Simulation summary

Q: What does r²SCAN+rVV10 give for cubic CeO2(111)/rhombohedral CrGeTe3(0001)?
A: The ideal work of separation is 0.47 J/m², the shortest interatomic distance across the interface is 3.19 Å and the interface dipole potential step ΔV is 0.19 eV.

Task: estimate the r²SCAN+rVV10 result for monoclinic LuNbO4(110)/orthorhombic Ge2ON2(100).
Answer: ideal work of separation 2.10 J/m², shortest interatomic distance across the interface 1.82 Å and interface dipole potential step ΔV -4.46 eV

Task: estimate the r²SCAN+rVV10 result for Fm-3m Pt(111) on P213 RhSi(100).
Answer: ideal work of separation 3.68 J/m², shortest interatomic distance across the interface 2.37 Å and work function difference (film minus the substrate) 1.29 eV

Q: What does r²SCAN+rVV10 give for hexagonal YCu5(10-10)/scheelite CaWO4(101) (remark: this method failed a lab check: work of separation)?
A: The ideal work of separation is 0.94 J/m².